Computed values

At the r²SCAN+rVV10 with HSE06 band edges level, I-42m Cu$_{2}$CdSnTe$_{4}$(101) covered by I4$_{1}$/amd ZrSiO$_{4}$(100) shows a valence offset (film less substrate) of -3.89 eV and a conduction offset (film less substrate) of 2.09 eV.
At the r²SCAN+SOC level, Ni$_{2}$Fe$_{7}$Y$_{3}$ (R-3m) shows a magnetic anisotropy constant of -0.59 MJ/m³, a magnetic anisotropy energy of -0.076 meV per magnetic atom and a spin magnetisation of 1.01 T.